DFT results

Y2Cu2In (P4/mbm) by DFT (r2SCAN) -> vibrational entropy (50 K) 26.5 J/(mol K), vibrational entropy (100 K) 79.5 J/(mol K), vibrational entropy (200 K) 154.5 J/(mol K), vibrational entropy (298 K) 202.0 J/(mol K), vibrational entropy (600 K) 288.0 J/(mol K), vibrational entropy (1000 K) 351.0 J/(mol K)
MgGaSb (Pnma) by DFT (r2SCAN) -> vibrational entropy (50 K) 24.6 J/(mol K), vibrational entropy (100 K) 57.6 J/(mol K), vibrational entropy (200 K) 102.3 J/(mol K), vibrational entropy (298 K) 130.8 J/(mol K), vibrational entropy (600 K) 182.1 J/(mol K), vibrational entropy (1000 K) 220.2 J/(mol K)
W2CrAlO8 (P2/c, No. 13) by r2SCAN+U -> vibrational entropy (50 K) 8 J/(mol K), vibrational entropy (100 K) 36 J/(mol K), vibrational entropy (200 K) 110 J/(mol K), vibrational entropy (298 K) 185 J/(mol K), vibrational entropy (600 K) 356 J/(mol K), vibrational entropy (1000 K) 500 J/(mol K)
K3I2Br (P-3m1) by r2SCAN+rVV10 -> vibrational entropy (50 K) 66.0 J/(mol K), vibrational entropy (100 K) 145.2 J/(mol K), vibrational entropy (200 K) 241.2 J/(mol K), vibrational entropy (298 K) 299.4 J/(mol K), vibrational entropy (600 K) 403.2 J/(mol K), vibrational entropy (1000 K) 479.4 J/(mol K)